Calculated properties

Formula; Space group; System; measured; Method; Result
B-niobium(V) oxide; C2/c, No. 15; temperature: 300; Nb2O5 (amorphous): thermal conductivity 1 W/(m K) (film, 298 K, before heating, picosecond thermoreflectance); Boltzmann equation in PET-MAD, on a structure that the potential relaxed and DFT didn't; "mean lattice thermal conductivity at 300 K by the Boltzmann equation in a learned potential 5.23 W/(m K); lattice thermal conductivity in its best direction at 300 K by the Boltzmann equation in a learned potential 6.33 W/(m K); lattice thermal conductivity in its worst direction at 300 K by the Boltzmann equation in a learned potential 4.65 W/(m K); ratio of the best direction's lattice thermal conductivity to the worst's at 300 K by the Boltzmann equation in a learned potential 1.36; mean lattice thermal conductivity with one isotope of each element at 300 K by the Boltzmann equation in a learned potential 5.24 W/(m K); mean width of the phonons, as a share of their frequency, at 300 K by the Boltzmann equation in a learned potential 2.60 %"
boron carbide; Cm, No. 8; temperature: 300; B4C (R-3m): thermal conductivity 27 W/(m K) (ceramic, 298 K, typical recommended value); Boltzmann equation in PET-MAD, on a structure that the potential relaxed and DFT didn't; "mean lattice thermal conductivity at 300 K by the Boltzmann equation in a learned potential 56.34 W/(m K); mean lattice thermal conductivity with one isotope of each element at 300 K by the Boltzmann equation in a learned potential 61.96 W/(m K); mean width of the phonons, as a share of their frequency, at 300 K by the Boltzmann equation in a learned potential 0.39 %; share of the lattice thermal conductivity that is tunnelling between modes at 300 K by the Boltzmann equation in a learned potential 0.79 %; share of the heat-carrying phonons' scattering that is by four-phonon collisions at 300 K by the Boltzmann equation in a learned potential 2.6 %; free path beyond which half of the heat is carried at 300 K by the Boltzmann equation in a learned potential 161.8 nm"
Ru3IrSb6As3Te3; R3; temperature: 300, grain: 50; -; Boltzmann equation in PET-MAD, on a structure that the potential relaxed and DFT didn't; "mean lattice thermal conductivity at 300 K by the Boltzmann equation in a learned potential 9.81 W/(m K); lattice thermal conductivity in its best direction at 300 K by the Boltzmann equation in a learned potential 10.26 W/(m K); lattice thermal conductivity in its worst direction at 300 K by the Boltzmann equation in a learned potential 9.59 W/(m K); ratio of the best direction's lattice thermal conductivity to the worst's at 300 K by the Boltzmann equation in a learned potential 1.07; mean lattice thermal conductivity with one isotope of each element at 300 K by the Boltzmann equation in a learned potential 9.98 W/(m K); mean width of the phonons, as a share of their frequency, at 300 K by the Boltzmann equation in a learned potential 0.32 %"
CaSnB2O6; R-3; temperature: 300; -; Boltzmann equation in PET-MAD, on a structure that the potential relaxed and DFT didn't; "mean lattice thermal conductivity at 300 K by the Boltzmann equation in a learned potential 10.88 W/(m K); lattice thermal conductivity in its best direction at 300 K by the Boltzmann equation in a learned potential 12.40 W/(m K); lattice thermal conductivity in its worst direction at 300 K by the Boltzmann equation in a learned potential 7.84 W/(m K); ratio of the best direction's lattice thermal conductivity to the worst's at 300 K by the Boltzmann equation in a learned potential 1.58; mean lattice thermal conductivity with one isotope of each element at 300 K by the Boltzmann equation in a learned potential 11.18 W/(m K); mean width of the phonons, as a share of their frequency, at 300 K by the Boltzmann equation in a learned potential 1.30 %"
Au2Sb2TeSe; P21/c, No. 14; temperature: 300; -; Boltzmann equation in PET-MAD, on a structure that the potential relaxed and DFT didn't; "mean lattice thermal conductivity at 300 K by the Boltzmann equation in a learned potential 1.39 W/(m K); lattice thermal conductivity in its best direction at 300 K by the Boltzmann equation in a learned potential 2.15 W/(m K); lattice thermal conductivity in its worst direction at 300 K by the Boltzmann equation in a learned potential 0.63 W/(m K); ratio of the best direction's lattice thermal conductivity to the worst's at 300 K by the Boltzmann equation in a learned potential 3.40; mean lattice thermal conductivity with one isotope of each element at 300 K by the Boltzmann equation in a learned potential 1.39 W/(m K); mean width of the phonons, as a share of their frequency, at 300 K by the Boltzmann equation in a learned potential 1.58 %"
BaTi(PO4)2; C2/c, No. 15; temperature: 300; -; Boltzmann equation in PET-MAD, on a structure that the potential relaxed and DFT didn't; "mean lattice thermal conductivity at 300 K by the Boltzmann equation in a learned potential 1.51 W/(m K); lattice thermal conductivity in its best direction at 300 K by the Boltzmann equation in a learned potential 2.44 W/(m K); lattice thermal conductivity in its worst direction at 300 K by the Boltzmann equation in a learned potential 0.83 W/(m K); ratio of the best direction's lattice thermal conductivity to the worst's at 300 K by the Boltzmann equation in a learned potential 2.94; mean lattice thermal conductivity with one isotope of each element at 300 K by the Boltzmann equation in a learned potential 1.52 W/(m K); share of the lattice thermal conductivity that is tunnelling between modes at 300 K by the Boltzmann equation in a learned potential 29.74 %"
CuRh2O4; Fd-3m, No. 227; temperature: 300; -; Boltzmann equation in PET-OMat, on a structure that the potential relaxed and DFT didn't; "mean lattice thermal conductivity at 300 K by the Boltzmann equation in a learned potential 11.32 W/(m K); lattice thermal conductivity in its best direction at 300 K by the Boltzmann equation in a learned potential 11.32 W/(m K); lattice thermal conductivity in its worst direction at 300 K by the Boltzmann equation in a learned potential 11.32 W/(m K); ratio of the best direction's lattice thermal conductivity to the worst's at 300 K by the Boltzmann equation in a learned potential 1.00; mean lattice thermal conductivity with one isotope of each element at 300 K by the Boltzmann equation in a learned potential 11.42 W/(m K); mean width of the phonons, as a share of their frequency, at 300 K by the Boltzmann equation in a learned potential 0.92 %"
Cd2SnP2Se; I-4m2; temperature: 300; -; Boltzmann equation in PET-MAD, on a structure that the potential relaxed and DFT didn't; "mean lattice thermal conductivity at 300 K by the Boltzmann equation in a learned potential 9.13 W/(m K); lattice thermal conductivity in its best direction at 300 K by the Boltzmann equation in a learned potential 10.59 W/(m K); lattice thermal conductivity in its worst direction at 300 K by the Boltzmann equation in a learned potential 6.22 W/(m K); ratio of the best direction's lattice thermal conductivity to the worst's at 300 K by the Boltzmann equation in a learned potential 1.70; mean lattice thermal conductivity with one isotope of each element at 300 K by the Boltzmann equation in a learned potential 9.48 W/(m K); mean width of the phonons, as a share of their frequency, at 300 K by the Boltzmann equation in a learned potential 1.09 %"